Calculated properties

CuNiRu (space group P3m1) was studied in PBEsol, where its lowest optical phonon at the zone centre (negative if imaginary) equals 114.9 cm⁻¹, its resistivity from phonons at 300 K (in the basal plane) equals 12.44 μΩ cm, its resistivity from phonons at 300 K (along c) equals 15.64 μΩ cm, its electron-phonon coupling constant λ equals 0.368 and its electrons' mean free path at 300 K equals 5.476 nm.